DFT results

| formula | space group | theory | mean longitudinal polar phonon [meV] |
|---|---|---|---|
| orthorhombic ordered Hg0.5Zn0.5S | Pmn21 | r²SCAN | 27 |
| zinc-blende AlP | F-43m | r²SCAN | 62 |
| orthorhombic Be2PN3 | Cmc21 | r²SCAN | 130 |